When Ca<sub>2</sub>Ni<sub>2</sub>Rh (Immm) is calculated with r²SCAN, the Im ε<sub>inter</sub> at ħω = 3 eV is 10 and the Im ε<sub>inter</sub> at ħω = 5 eV is 4.7.

We ran r²SCAN on BaMg<sub>2</sub>Au (Cmcm) and found that its Im ε<sub>inter</sub> at ħω = 3 eV is 5.4 and its Im ε<sub>inter</sub> at ħω = 5 eV is 3.9.

When YMgRh<sub>2</sub> (P4/mmm) is calculated with r²SCAN, the Im ε<sub>inter</sub> at ħω = 3 eV is 9.8 and the Im ε<sub>inter</sub> at ħω = 5 eV is 11.

We ran r²SCAN on AgAu3Si (Amm2) and found that its Im ε<sub>inter</sub> at ħω = 0.5 eV is 98, its Im ε<sub>inter</sub> at ħω = 0.75 eV is 87, its Im ε<sub>inter</sub> at ħω = 1 eV is 53, its Im ε<sub>inter</sub> at ħω = 1.25 eV is 35, its Im ε<sub>inter</sub> at ħω = 1.5 eV is 25 and its Im ε<sub>inter</sub> at ħω = 2 eV is 18.

When ZrVP (Pnma) is calculated with r²SCAN, the Im ε<sub>inter</sub> at ħω = 0.5 eV is 68, the Im ε<sub>inter</sub> at ħω = 0.75 eV is 49, the Im ε<sub>inter</sub> at ħω = 1 eV is 39, the Im ε<sub>inter</sub> at ħω = 1.25 eV is 32, the Im ε<sub>inter</sub> at ħω = 1.5 eV is 26 and the Im ε<sub>inter</sub> at ħω = 2 eV is 22.

We ran r²SCAN on ScHf<sub>2</sub>Ru<sub>4</sub>Al (R-3m) and found that its Im ε<sub>inter</sub> at ħω = 0.5 eV is 75, its Im ε<sub>inter</sub> at ħω = 0.75 eV is 45, its Im ε<sub>inter</sub> at ħω = 1 eV is 27, its Im ε<sub>inter</sub> at ħω = 1.25 eV is 17, its Im ε<sub>inter</sub> at ħω = 1.5 eV is 11 and its Im ε<sub>inter</sub> at ħω = 2 eV is 12.

We ran r²SCAN on YRu<sub>2</sub>GeSi (I4mm) and found that its Im ε<sub>inter</sub> at ħω = 3 eV is 10 and its Im ε<sub>inter</sub> at ħω = 5 eV is 8.8.

We ran r²SCAN on rocksalt lutetium monosulfide and found that its Im ε<sub>inter</sub> at ħω = 0.5 eV is 5.8, its Im ε<sub>inter</sub> at ħω = 0.75 eV is 2.5, its Im ε<sub>inter</sub> at ħω = 1 eV is 1.9, its Im ε<sub>inter</sub> at ħω = 1.25 eV is 1.8, its Im ε<sub>inter</sub> at ħω = 1.5 eV is 1.7 and its Im ε<sub>inter</sub> at ħω = 2 eV is 1.4.

We ran r²SCAN on La<sub>3</sub>BC<sub>2</sub>Br<sub>2</sub> (Pnma) and found that its Im ε<sub>inter</sub> at ħω = 0.5 eV is 32, its Im ε<sub>inter</sub> at ħω = 0.75 eV is 28, its Im ε<sub>inter</sub> at ħω = 1 eV is 10, its Im ε<sub>inter</sub> at ħω = 1.25 eV is 5.1, its Im ε<sub>inter</sub> at ħω = 1.5 eV is 3.8 and its Im ε<sub>inter</sub> at ħω = 2 eV is 3.1.

We ran r²SCAN on HfPdIn (P-62m) and found that its Im ε<sub>inter</sub> at ħω = 0.5 eV is 9.5, its Im ε<sub>inter</sub> at ħω = 0.75 eV is 23, its Im ε<sub>inter</sub> at ħω = 1 eV is 33, its Im ε<sub>inter</sub> at ħω = 1.25 eV is 26, its Im ε<sub>inter</sub> at ħω = 1.5 eV is 26 and its Im ε<sub>inter</sub> at ħω = 2 eV is 25.

We ran r²SCAN on ScCrNi<sub>4</sub> (F-43m) and found that its Im ε<sub>inter</sub> at ħω = 0.5 eV is 90, its Im ε<sub>inter</sub> at ħω = 0.75 eV is 91, its Im ε<sub>inter</sub> at ħω = 1 eV is 63, its Im ε<sub>inter</sub> at ħω = 1.25 eV is 40, its Im ε<sub>inter</sub> at ħω = 1.5 eV is 30 and its Im ε<sub>inter</sub> at ħω = 2 eV is 19.

We ran r²SCAN on YTaC<sub>2</sub> (Pnma) and found that its Im ε<sub>inter</sub> at ħω = 0.5 eV is 26, its Im ε<sub>inter</sub> at ħω = 0.75 eV is 20, its Im ε<sub>inter</sub> at ħω = 1 eV is 16, its Im ε<sub>inter</sub> at ħω = 1.25 eV is 17, its Im ε<sub>inter</sub> at ħω = 1.5 eV is 16 and its Im ε<sub>inter</sub> at ħω = 2 eV is 16.

We ran r²SCAN on Sc<sub>6</sub>BiAs<sub>2</sub>P<sub>3</sub> (C2/m) and found that its Im ε<sub>inter</sub> at ħω = 0.5 eV is 8.7, its Im ε<sub>inter</sub> at ħω = 0.75 eV is 6.5, its Im ε<sub>inter</sub> at ħω = 1 eV is 11, its Im ε<sub>inter</sub> at ħω = 1.25 eV is 14, its Im ε<sub>inter</sub> at ħω = 1.5 eV is 14 and its Im ε<sub>inter</sub> at ħω = 2 eV is 13.

When HfZr<sub>2</sub>As<sub>3</sub> (Immm) is calculated with r²SCAN, the Im ε<sub>inter</sub> at ħω = 3 eV is 11 and the Im ε<sub>inter</sub> at ħω = 5 eV is 11.

When NbRh2Zn (Pmmn) is calculated with r²SCAN, the Im ε<sub>inter</sub> at ħω = 0.5 eV is 48, the Im ε<sub>inter</sub> at ħω = 0.75 eV is 28, the Im ε<sub>inter</sub> at ħω = 1 eV is 29, the Im ε<sub>inter</sub> at ħω = 1.25 eV is 30, the Im ε<sub>inter</sub> at ħω = 1.5 eV is 30 and the Im ε<sub>inter</sub> at ħω = 2 eV is 29.

We ran r²SCAN on BaRuGa2Al (P4/mmm) and found that its Im ε<sub>inter</sub> at ħω = 0.5 eV is 2.9, its Im ε<sub>inter</sub> at ħω = 0.75 eV is 5.0, its Im ε<sub>inter</sub> at ħω = 1 eV is 7.6, its Im ε<sub>inter</sub> at ħω = 1.25 eV is 9.0, its Im ε<sub>inter</sub> at ħω = 1.5 eV is 9.6 and its Im ε<sub>inter</sub> at ħω = 2 eV is 13.